Simulation summary

Q: What does DFT-HSE06 give for Ge on Si's site next to interstitial H in β-Si3N4 (P63/m) (remark: some electrons of Ge_Si–H_i(-3) may be the host's own; shallow levels aren't counted)?
A: The q<sub>min</sub> (most negative stable charge) is -3 e.

Task: estimate the SCAN+rVV10 result for the (010) surface plane of Zr<sub>6</sub>C<sub>2</sub>O (Pnnm, orthorhombic) (11.3 Å film) (remark: doubtful: it includes the strain energy of another functional's geometry).
Answer: surface energy 2.5 J/m^2